Crystal, Symmetry, Functional, Result
NpTl₂Te₂O₈, P1̄, r2SCAN+U, unit cell volume 485.7 Å³; number of formula units Z 2
Bi3Mn4InO14, R32, r2SCAN+U, "unit cell volume (hexagonal axes, Z = 3) 764.3 Å³; volume per atom 11.58 Å³"